First-principles data

Formula & Space group & Method & Thermoelectric power of the undoped crystal at 900 K [μV K⁻¹] \\
\hline
Sr6N2Te3 & I4/mmm & HSE06+SOC & -373 \\
Mg2ZnN2 & I4/mmm & HSE06+SOC & -238 \\